{"formula": "KBi(CO₃)₂", "sg": "C2/c", "xc": "HSE06", "net magnetic moment [μB/atom]": 0.0}
{"formula": "Hf5Nb3CN7", "sg": "Pm", "xc": "PBEsol", "density of states within about 0.4 eV of the Fermi level [states/eV per atom]": 0.377}
{"formula": "Y₂Ni₃Cu", "sg": "P6₃/mmc", "xc": "r²SCAN", "width of hyperbolic range [eV]": 0.00, "mean interband ε2 from 800 to 2500 nm": 49}
{"formula": "RuBr₂F", "sg": "Immm", "xc": "r²SCAN+rVV10", "site moments (Ru) [μB]": 0.60, "site moments (F) [μB]": 0.09}
{"formula": "CsGaBr₃", "sg": "P2₁/c", "xc": "HSE06", "theoretical band gap [eV]": 4.3}
{"formula": "Mn₂NiZn", "sg": "Fm3̄m", "xc": "r²SCAN", "formation energy [eV/atom]": -0.2}
{"formula": "Mg₃HfZr₅", "sg": "Cm", "xc": "PBEsol", "mean distance from Zr to its 12 nearest neighbours [Å]": 3.159, "mean distance from Hf to its 12 nearest neighbours [Å]": 3.155}
{"formula": "BaAg₂SiTe₄", "sg": "I222", "xc": "LDA", "lowest optical phonon at the zone centre (negative if imaginary) [cm⁻¹]": 14.77}
{"formula": "Cs₂SiAs₂", "sg": "Ibam", "xc": "r²SCAN + spin-orbit coupling", "undoped Seebeck coefficient (a, 900 K) [μV/K]": -331, "undoped Seebeck coefficient (b, 900 K) [μV/K]": -40, "undoped Seebeck coefficient (c, 900 K) [μV/K]": -56}
{"formula": "tetragonal Hf₃Si₂(110)/orthorhombic Sr₂Nb₂O₇(010)", "xc": "r²SCAN+rVV10", "shortest distance across [Å]": 1.97, "interface dipole [eV]": 0.55}
{"formula": "BaCr(PO4)2", "sg": "P-3", "xc": "HSE06", "theoretical least direct gap [eV]": 2.15}
{"formula": "SrCa₅Au₆", "sg": "Cmmm", "xc": "r²SCAN", "volume [Å³/atom]": 24}